Calculated properties

* trigonal SrSnSeO6 (P312), lattice fixed to that of CaSnSeO6: r²SCAN+D3(BJ) lowest ω_opt(Γ) (< 0 if imaginary) 92.01 cm⁻¹, ⟨ε∞⟩ 3.412, isotropically averaged refractive index n(λ → ∞) 1.847, Δn (ne − no) -0.163
* tetragonal MgLa2Y (I-4m2): GGA-PBEsol lowest ω_opt(Γ) (< 0 if imaginary) 46.58 cm⁻¹
* trigonal ordered Hg0.25Zn0.75S0.5Te0.5 (P3m1): r²SCAN lowest ω_opt(Γ) (< 0 if imaginary) 18.41 cm⁻¹
* CaN2Cl2 (C2/m), +2.4% biaxial strain in the (001) plane, other dimensions held: r²SCAN+D3(BJ) lowest ω_opt(Γ) (< 0 if imaginary) 33.29 cm⁻¹
* PdPb2 (I4/mcm): PET-MAD-S 1.6 (machine-learned potential) lowest ω_opt(Γ) (< 0 if imaginary) 56.77 cm⁻¹
* VAlC2 (P3m1): GGA-PBEsol lowest ω_opt(Γ) (< 0 if imaginary) 189.3 cm⁻¹, ρab (phonon-limited, 300 K) 52.94 μΩ-cm, phonon-induced electrical resistivity in the c direction at 300 K 38.40 μΩ-cm, EPC constant λ 0.708, electronic mean free path at T = 300 K 3.461 nm
* cubic TiS2 (Fd-3m): vdW-DF2 lowest ω_opt(Γ) (< 0 if imaginary) -116.6 cm⁻¹
* tetragonal Ba2IrO4 (I4/mmm): MACE-MPA-0 (machine-learned potential) lowest ω_opt(Γ) (< 0 if imaginary) 80.03 cm⁻¹
* trigonal GaAl2BP4 (P3m1): HSE06 lowest ω_opt(Γ) (< 0 if imaginary) 78.97 cm⁻¹
* tetragonal BaCo2Ge2 (I4/mmm): MACE-MPA-0 (machine-learned potential) lowest ω_opt(Γ) (< 0 if imaginary) 92.29 cm⁻¹
* cubic manganese hexafluorozirconate, +1% (001) biaxial strain, out-of-plane dimension fixed: HSE06 lowest ω_opt(Γ) (< 0 if imaginary) 49.59 cm⁻¹
* orthorhombic SO2Cl2 (sulfuryl chloride) (Fdd2), at 6 GPa: rVV10 lowest ω_opt(Γ) (< 0 if imaginary) -63.80 cm⁻¹
* orthorhombic CsNO2 (cesium nitrite) (Amm2): GGA-PBEsol lowest ω_opt(Γ) (< 0 if imaginary) 64.65 cm⁻¹
* orthorhombic TiCoNiAl (Pmmm): GGA-PBEsol lowest ω_opt(Γ) (< 0 if imaginary) 109.8 cm⁻¹
* tetragonal Ba2MgTe2F2 (P-4m2): r²SCAN lowest ω_opt(Γ) (< 0 if imaginary) 61.98 cm⁻¹
* orthorhombic CoGe2 (cobalt digermanide) (Cmce), +0.75% isotropic strain within the (001) plane: r²SCAN lowest ω_opt(Γ) (< 0 if imaginary) 115.2 cm⁻¹
* rhombohedral MgSe (magnesium selenide) (R3m), uniaxial strain ε = +0.8% along [1-100]: r²SCAN lowest ω_opt(Γ) (< 0 if imaginary) 52.83 cm⁻¹, mean κ_lat (T = 300 K) 20.63 W/mK, in-plane (⊥ c) lattice thermal conductivity at 300 K 21.23 W/mK, lattice thermal conductivity in the c direction at 300 K 19.44 W/mK, isotropic average of the lattice thermal conductivity tensor at 300 K in the absence of isotopic disorder 22.80 W/mK
* wurtzite GaP (P63mc), +0.5% biaxial strain in the (11-20) plane: GGA-PBEsol lowest ω_opt(Γ) (< 0 if imaginary) 74.50 cm⁻¹
* monoclinic PbZn3Se2Te2 (Cm): PET-OMAD-S (machine-learned potential) lowest ω_opt(Γ) (< 0 if imaginary) 26.24 cm⁻¹
* Pb2Cd2Se3Te (Pm): GGA-PBEsol lowest ω_opt(Γ) (< 0 if imaginary) 15.98 cm⁻¹
* Sc2ZrIn (P4/mmm), +1% biaxial strain in the (001) plane: HSE06 lowest ω_opt(Γ) (< 0 if imaginary) 112.6 cm⁻¹
* tetragonal Pd2Cu2InSn (I4mm), +1.6% (110) biaxial strain, out-of-plane dimension fixed: PET-OMAD-S (machine-learned potential) lowest ω_opt(Γ) (< 0 if imaginary) 69.29 cm⁻¹
* orthorhombic ordered Pd3In1.5Ga0.5Tl (Cmmm): r²SCAN lowest ω_opt(Γ) (< 0 if imaginary) 31.02 cm⁻¹
* trigonal ZrTa2Rh9 (P-3m1), uniaxial strain ε = +1% along [11-20]: r²SCAN lowest ω_opt(Γ) (< 0 if imaginary) 94.50 cm⁻¹
* triclinic MnWO4 (manganese tungstate) (P-1): HSE06 (remark: not the ground state) lowest ω_opt(Γ) (< 0 if imaginary) 84.72 cm⁻¹
* GeS2 (P3121), +1.5% biaxial strain in the (0001) plane: GGA-PBEsol lowest ω_opt(Γ) (< 0 if imaginary) 40.09 cm⁻¹
* TlNbOBr4 (C2), +1.8% shear strain between [010] and [100]: rVV10 lowest ω_opt(Γ) (< 0 if imaginary) 28.27 cm⁻¹
* MgScIrPb (F-43m): MACE-MPA-0 (machine-learned potential) lowest ω_opt(Γ) (< 0 if imaginary) 58.39 cm⁻¹
* CdSiN2 (I-42d), +1.2% biaxial strain in the (001) plane: SOGGA lowest ω_opt(Γ) (< 0 if imaginary) 121.8 cm⁻¹, ⟨ε∞⟩ 5.896, isotropically averaged refractive index n(λ → ∞) 2.428, Δn (ne − no) -0.068
* trigonal InAl5P3Sb3 (P3m1): r²SCAN lowest ω_opt(Γ) (< 0 if imaginary) 31.49 cm⁻¹, mean κ_lat (T = 300 K) 17.10 W/mK, in-plane (⊥ c) lattice thermal conductivity at 300 K 21.99 W/mK, isotropic average of the lattice thermal conductivity tensor at 300 K in the absence of isotopic disorder 17.34 W/mK
* Nb5Ni (Cmmm): GGA-PBEsol lowest ω_opt(Γ) (< 0 if imaginary) 99.87 cm⁻¹
* Ga7N2P2As3 (R3m), +1.5% biaxial strain in the (0001) plane: GGA-PBEsol lowest ω_opt(Γ) (< 0 if imaginary) 37.33 cm⁻¹